Simulation summary

With r2SCAN+rVV10, we obtain for triclinic C10H7N3 [P-1, #2] a 2p-projected electron count per C site in the occupied bands of 2.6, an occupied C 2p band center relative to the valence band maximum of -4.57 eV, a 1s-projected electron count per H site in the occupied bands of 0.7, an occupied H 1s band center relative to the valence band maximum of -4.94 eV, a 2p-projected electron count per N site in the occupied bands of 3.4 and an occupied N 2p band center relative to the valence band maximum of -3.30 eV. With r2SCAN+rVV10, we obtain for triclinic PtC6N4H12Cl2 [P-1, #2] a 5d-projected electron count per Pt site in the occupied bands of 8.4, an occupied Pt 5d band center relative to the valence band maximum of -2.04 eV, a 2p-projected electron count per C site in the occupied bands of 2.7, an occupied C 2p band center relative to the valence band maximum of -5.49 eV, a 2p-projected electron count per N site in the occupied bands of 3.3 and an occupied N 2p band center relative to the valence band maximum of -5.13 eV. With r2SCAN+U, we obtain for monoclinic CuMn2F9 [C2/m, #12] a 3d-projected electron count per Cu site in the occupied bands of 9.0, a copper 3d band centre (filled states only, Fermi level at zero) of -3.78 eV, a 3d-projected electron count per Mn site in the occupied bands of 4.6, a manganese 3d band centre (filled states only, Fermi level at zero) of -4.74 eV, a 2p-projected electron count per F site in the occupied bands of 5.6 and a fluorine 2p band centre (filled states only, Fermi level at zero) of -4.07 eV. Calculations on Y3Pt2Zn3 [P-62m] with r²SCAN yield a 4d-projected electron count per Y site in the occupied bands of 2.3, an yttrium 4d band centre (filled states only, Fermi level at zero) of -2.52 eV, a 5d-projected electron count per Pt site in the occupied bands of 9.1, a platinum 5d band centre (filled states only, Fermi level at zero) of -3.67 eV, a 3d-projected electron count per Zn site in the occupied bands of 10 and a zinc 3d band centre (filled states only, Fermi level at zero) of -7.31 eV.